- ordered Mg0.25Cd0.75S (P-43m, No. 215): r²SCAN+rVV10 minimum optical phonon frequency at q = 0 52 cm-1, frequency of the highest optical mode at the Γ point (LO–TO splitting included) 371 cm-1, mean polar phonon frequency 204 cm-1